Calculated properties

According to r2SCAN, Li₉Mn₄Ge₃O₁₆ [R3] has a unit cell volume (hexagonal axes) of 837.1 Å³ and a number of atoms in the cell of 96.

According to SevenNet-l3i5 (machine-learned potential), Ti₆O [P-31m] has a unit cell volume (Z = 1) of 107.5 Å³ and a volume per atom of 15.36 Å³.

According to r2SCAN, HfV₄B₂ [Cmmm] has a unit cell volume (14 atoms) of 167.7 Å³.

According to r2SCAN, Rb2NaAs [P63/mmc] has a unit cell volume (8 atoms) of 287.4 Å³.